Calculated properties

Task: estimate the r2SCAN+U result for Cs2NiPuO6 (C2/m, No. 12).
Answer: minimum Ni–O interatomic distance 1.89 Å, minimum Pu–O interatomic distance 1.95 Å and minimum Cs–O interatomic distance 3.18 Å

Q: What does r2SCAN+rVV10 give for Rb3MgCd2Cl9 (P-3m1, No. 164)?
A: The E_hull is 18 meV/atom, the cohesion energy is 3.22 eV atom⁻¹ and the mass per unit volume is 3.43 g/cc.

Q: What does r2SCAN shifted to the HSE06 gap give for Ca3ReO6 (P2_1/c, No. 14)?
A: The calculated absorption onset energy minus bandgap is 0.05 eV, the direct optical absorption onset E_onset at 10 μm⁻¹ is 1.44 eV, the α_direct at λ = 589 nm is 17 per μm and the limiting efficiency of a 0.5-micrometre-thick solar cell based on the direct absorption spectrum is 24.5 %.

Q: What does r2SCAN give for AgCr4NiS8 (F-43m, No. 216) (remark: doubtful)?
A: The lowest optical phonon frequency at Γ (imaginary shown as negative) is 94.77 1/cm.